DFT results

compound & space group & method & (1/ρ)(dρ/dT) at 300 K [% per K] & ρ(77 K) [μΩ-cm] & lowest 8 nm nanowire resistivity among the three axes at 300 K [μΩ-cm] & current-weighted electron mean free path at 300 K [nm] & Drude momentum relaxation time at 300 K [fs] & κ$_{el}$ at 300 K from the Wiedemann–Franz relation [W m⁻¹ K⁻¹] \\
\hline
PtSbSe & P2$_{1}$3 & r2SCAN & 0.35 & 9.1 & 85 & 5.9 & 8.9 & 15 \\
Sn$_{4}$Ir$_{4}$Ba$_{3}$ & I$\bar{4}$3m & PBEsol with spin–orbit coupling & 0.35 & 18 & 130 & 3.8 & 10 & 8.0 \\
L10 ZnPd & P4/mmm & r2SCAN & 0.35 & 0.71 & 12 & 31 & 23 & 190 \\
delta-Ni2Al3 & P-3m1 & r2SCAN & 0.41 & 0.39 & 18 & 31 & 34 & 150 \\
Zn$_{2}$Ca & Imma & r2SCAN & 0.35 & 3.9 & 36 & 7.7 & 11 & 34 \\
InCa$_{2}$ & Pnma & r2SCAN & 0.34 & 23 & 130 & 4.4 & 13 & 6.6 \\
Ni$_{2}$LaSi & R$\bar{3}$m & r2SCAN & 0.36 & 2.7 & 21 & 7.6 & 12 & 45 \\
AuBa & Pnma & r2SCAN & 0.34 & 12 & 61 & 5.8 & 12 & 15 \\
SnCo$_{3}$Ge$_{2}$ & P6/mmm & r2SCAN & 0.36 & 1.4 & 5.3 & 12 & 21 & 82 \\
La7Ni3 & P63mc & r2SCAN & 0.34 & 88 & 310 & 0.89 & 4.0 & 1.9 \\
rock-salt thorium monocarbide & Fm$\bar{3}$m & r2SCAN & 0.39 & 6.0 & 75 & 4.9 & 7.9 & 14 \\
Al$_{6}$AuPtLa$_{2}$ & P4mm & r2SCAN & 0.37 & 4.1 & 45 & 8.0 & 11 & 28 \\
CuNiCa & Imma & r2SCAN & 0.36 & 2.5 & 34 & 14 & 25 & 49 \\
Y$_{4}$PSe$_{2}$S & P2/m & r2SCAN & 0.36 & 4.4 & 45 & 7.6 & 11 & 26 \\
Au$_{2}$CaSi$_{2}$ & I4/mmm & r2SCAN & 0.36 & 2.4 & 26 & 11 & 11 & 54 \\
Hf$_{2}$Se (dihafnium selenide) & P6$_{3}$/mmc & r2SCAN & 0.35 & 12 & 75 & 5.6 & 16 & 12 \\